DFT results

Compound, Symmetry, Method, Remark, Result
monoclinic Ag4Au5Mn, "P2/m, #10", DFT-r2SCAN, not the ground state, unit cell volume (10 atoms) 172.4 Å³; volume per atom 17.24 Å³
trigonal Ni2CoCuSn4, "P-3m1, #164", DFT-r2SCAN, -, unit cell volume 138.3 Å³; number of formula units Z 1
Cs2NiO2, I4/mmm, DFT-PBEsol, -, conventional cell volume 253.8 Å³; number of formula units Z 2; volume per atom 25.38 Å³
monoclinic VPt2Se4Te2, "C2/m, #12", PET-OMat-S (machine-learned potential), -, cell volume (Z = 2) 432.7 Å³
TiMo2Si3C6, P3m1, DFT-PBEsol, -, unit cell volume 137.3 Å³; number of formula units Z 1
Li2CN2, I4/mmm, DFT (LDA), -, conventional cell volume (10 atoms) 111.2 Å³
trigonal Sn6S5Se, "P-3m1, #164", MACE-MPA-0 (machine-learned potential), -, cell volume V 306.8 Å³; number of atoms in the cell 12
TiN, -, DFT (LDA), -, unit-cell volume (Z = 4) 72.61 Å³; volume per atom 9.076 Å³
hexagonal MgPt2Zn3, "P6/mmm, #191", DFT-HSE06, -, cell volume V 98.40 Å³; number of formula units Z 1
orthorhombic SnGeSi, "Imm2, #44", DFT-HSE06, doubtful: it relaxed to a cell whose proportions differ from the given one's by over 8%, unit cell volume 121.5 Å³; number of atoms in the cell 6
orthorhombic Ca4MgSi2N6, "Fddd, #70", DFT-r2SCAN, -, unit-cell volume 1402 Å³; number of formula units Z 8
monoclinic SrGa4S7, "C2/c, #15", DFT-PBEsol, -, cell volume 1154 Å³; number of formula units Z 4; volume per atom 24.04 Å³
orthorhombic Cs2FeO(PO4), "Pmn2_1, #31", r2SCAN+U, -, unit cell volume (Z = 4) 744.5 Å³; volume per atom 20.68 Å³
beta-PbO, -, r2SCAN+D3(BJ), -, unit cell volume (Z = 4) 155.1 Å³
MoNi5, Cmmm, DFT-PBEsol, -, volume of the conventional unit cell (12 atoms) 133.6 Å³; volume per atom 11.13 Å³
cubic Li2Al, "F-43m, #216", DFT-r2SCAN, -, unit-cell volume (60 atoms) 1087 Å³
cubic CTe2, "Pa-3, #205", PET-OMat-S+D3(BJ) (machine-learned potential), -, cell volume V (Z = 4) 404.0 Å³; volume per atom 33.67 Å³
tetragonal MnCo2Ir2ZnGa2, "P4mm, #99", DFT-HSE06, doubtful, unit cell volume (Z = 1) 106.0 Å³
tetragonal Zn4HgSeTe4, "I-4, #82", DFT-r2SCAN, -, conventional cell volume 569.5 Å³; number of formula units Z 2; volume per atom 28.48 Å³
orthorhombic Cu3In2Sb, "Amm2, #38", DFT-r2SCAN, -, conventional cell volume 225.1 Å³; number of atoms in the cell 12
hexagonal Hf4CrAlN2, "P-6m2, #187", DFT-r2SCAN, doubtful, unit cell volume (8 atoms) 120.1 Å³; volume per atom 15.01 Å³
tetragonal Sr6CN2Te, "P4/mmm, #123", DFT-PBE, -, unit cell volume (Z = 1) 263.5 Å³
NbMo2Pt2Si6, Cm, DFT-PBEsol, -, volume of the unit cell 313.8 Å³; number of atoms in the cell 22
MgMo2O7, P21/c, DFT-r2SCAN, -, volume of the unit cell (Z = 4) 633.2 Å³; volume per atom 15.83 Å³